Calculations on BiGeTe2 (R-3m) with r2SCAN+rVV10 yield a plasma energy along the a direction of 6.57 eV, a Drude plasma frequency for E ∥ b of 6.57 eV, a plasma frequency for light polarized along c of 9.35 eV and a largest plasma energy ħω_p along any direction of 9.35 eV.